Simulation summary

r²SCAN predicts that Rb2W3O12Te (P31c) has a hole effective mass mh* in the (001) plane of 8.8 m0 and a c-axis hole effective mass of 7.0 m0.

r²SCAN predicts that the lithium fluoride LiF3 (R-3m) has a hole effective mass mh* in the (001) plane of 7.4 m0 and a c-axis hole effective mass of 2.6 m0.

r²SCAN predicts that Kurrol's salt (sodium metaphosphate) (P21/c) has a hole effective mass mh* normal to the (001) plane of 16 m0, a b-axis hole effective mass of 25 m0 and an a-axis hole effective mass of 35 m0.

r²SCAN+rVV10 gives Sn2SeS (P21/m) a b-axis hole effective mass of 0.21 m0, a mh at 12° to the (100) plane normal of 0.38 m0 and a mh* (12° from c) of 2.1 m0.